r2SCAN+rVV10 with HSE06 band edges gives a NdPdBi (110)/InP (110) stack (remark: 4f levels left out) a ΔEv (NdPdBi relative to InP) of 1.19 eV and a ΔEc (NdPdBi relative to InP) of 0.0213 eV.
DFT-PBEsol predicts that Cd2SnO4 (Pbam) has an enthalpy of formation of -1.39 eV atom⁻¹.